DFT results

Ba5Se3STe (space group Imm2) | hybrid DFT (HSE06) | volume of the unit cell 742.7 Å³ | number of formula units Z 2
CaCd2C3N6 (space group C2/m) | DFT-PBEsol | unit cell volume (Z = 2) 322.9 Å³
MnTiTe2 (space group R-3m) | r2SCAN+rVV10 | volume of the conventional unit cell (hexagonal axes) 291.1 Å³ | number of formula units Z 3
In2Al3AsBi4 (space group R3m) | optB88-vdW | conventional cell volume (hexagonal axes) 1022 Å³ | number of atoms in the cell 30
Y4BiTe3 (space group P2/c) | PET-MAD-S 1.6 (machine-learned potential) | cell volume 477.3 Å³ | number of formula units Z 2
LiZrPdAl (space group P4_2/mmc) | DFT (r2SCAN) | conventional cell volume 129.9 Å³ | number of atoms in the cell 8
MoW2N3 (space group P-62c) | DFT-PBEsol | unit cell volume (12 atoms) 120.5 Å³
Na2CoH5 (space group Fmm2) | DFT (r2SCAN) | conventional cell volume 358.4 Å³ | number of atoms in the cell 32 | volume per atom 11.20 Å³
IrAl3 (space group Cmcm) | DFT-PBEsol | volume of the unit cell (Z = 4) 244.2 Å³ | volume per atom 15.26 Å³
LaNbO4 (space group Cmc2_1) | B3LYP | unit cell volume 338.5 Å³ | number of atoms in the cell 24
trirutile CoTa2O6 | RPBE | cell volume V (Z = 2) 215.8 Å³
ordered In0.8Ga0.2As0.2Sb0.8 (space group R3m) | DFT-PBEsol | unit cell volume (hexagonal axes) 963.2 Å³ | number of atoms in the cell 30
V5Mo4Fe (space group P4/mmm) | DFT (r2SCAN) | volume of the conventional unit cell 140.0 Å³ | number of formula units Z 1
Pt4CuZn3 (space group I4/mmm) | DFT-PBEsol | cell volume (16 atoms) 220.6 Å³
Ta10FeCo (space group I4/mmm) | DFT (r2SCAN) | unit-cell volume (24 atoms) 406.0 Å³
LaAu3O6 (space group P2_1/c) | DFT (r2SCAN) | conventional cell volume (Z = 4) 571.6 Å³